Computed values

Crystal, Space group, Theory, Result
GaGeNaO4, I-4, r²SCAN, conventional cell volume (14 atoms) 201.3 Å³; volume per atom 14.38 Å³
CoHfInPd, P4/nmm, PET-OMat-S (machine-learned potential), conventional cell volume (8 atoms) 132.6 Å³; volume per atom 16.57 Å³
C7H6ClNS, P21/c, r²SCAN+rVV10, conventional cell volume 743.7 Å³; number of atoms in the cell 64
CuAl4As3S2, I-4m2, r²SCAN+rVV10, conventional cell volume 416.4 Å³; number of atoms in the cell 20
FeLiNi2O4, P2/c, r²SCAN+U, conventional cell volume (Z = 2) 144.8 Å³
Rb2SiF6, P-3m1, r²SCAN+rVV10, conventional cell volume 129.9 Å³; number of atoms in the cell 9; volume per atom 14.43 Å³
MoSi, Pm-3m, TM, conventional cell volume 27.71 Å³; number of formula units Z 1; volume per atom 13.85 Å³
RuCoIrSi6, I4mm, GGA-PBEsol, conventional cell volume 256.0 Å³; number of atoms in the cell 18
Ge2Ni9Sn, P4/mmm, r²SCAN, conventional cell volume (Z = 1) 138.4 Å³
A15 IrNb3, -, GGA-PBEsol, conventional cell volume (Z = 2) 133.5 Å³
CdPb2S4Sn, R-3m, HSE, conventional cell volume (hexagonal axes) 585.8 Å³; number of formula units Z 3
Al2SSe, Pmn21, GGA-PBE, conventional cell volume 203.1 Å³; number of formula units Z 2; volume per atom 25.38 Å³